Computed values

| Compound | Symmetry | Functional | Result |
|---|---|---|---|
| Al3Ir4Zn | Pmmm | r2SCAN meta-GGA | bare Drude plasma energy 5.54 eV; minimum unscreened plasma energy over polarizations 5.34 eV; lowest plasmon energy 23.91 eV; solar energy absorption of an opaque layer 46 %; T_vis of a 10 nm film 32 %; hyperbolic spectral bandwidth Δ(ħω) 0.00 eV |
| PtS8SnV2 | P3m1 | HSE06 hybrid DFT | calculated energy gap 0.00 eV |